Calculated properties

crystal  space group  functional  remark  result
Cd2ZnSe2Te  P3m1  r2SCAN  -  unit cell volume (6 atoms) 172.6 Å³; volume per atom 28.77 Å³
copper gallium disulfide  Cm  HSE06  -  unit cell volume (24 atoms) 456.2 Å³
CoPt3Al6  P3m1  PBE  -  unit cell volume (Z = 1) 156.6 Å³
sodium sulphite  P-3  r²SCAN0  -  volume of the conventional unit cell 153.0 Å³; number of formula units Z 2
intermetallic Ti2AlRh  P4/mmm  HSE06  -  cell volume (Z = 1) 59.96 Å³
cobalt manganese telluride (CoMnTe2)  P-3m1  PBEsol  -  volume of the unit cell 73.50 Å³; number of formula units Z 1
PbZnSSe  Pmm2  PET-OMat-S (machine-learned potential)  -  unit cell volume 116.7 Å³; number of formula units Z 1
Pd2Pt8Ge  C2/m  r2SCAN  -  unit cell volume (22 atoms) 333.5 Å³
lanthanum yttrium scandium oxide (La2YScO6)  P21/c  r2SCAN  -  volume of the unit cell 286.0 Å³; number of formula units Z 2; volume per atom 14.30 Å³
Al  Fm-3m  rSCAN  -  unit cell volume 63.71 Å³; number of atoms in the cell 4
cesium tin lead iodide (Cs4SnPb3I12)  Pm  PBE  -  unit cell volume (Z = 1) 963.8 Å³
niobium boride (Nb7B2)  P4/mbm  r2SCAN  -  cell volume (Z = 8) 1089 Å³
lead(II) telluride  P63/mmc  PET-OMat-S (machine-learned potential)  -  unit cell volume (Z = 2) 175.1 Å³
Sc3Zr3MnSb2  P-62m  PBEsol  doubtful: it relaxed to a cell whose proportions differ from the given one's by over 8%  cell volume V 190.0 Å³; number of atoms in the cell 9
Sr2Au4ZnGaIn2  C222  PBEsol  -  unit cell volume (20 atoms) 453.0 Å³
dihafnium selenide  P63/mmc  LDA  -  unit cell volume 118.7 Å³; number of formula units Z 2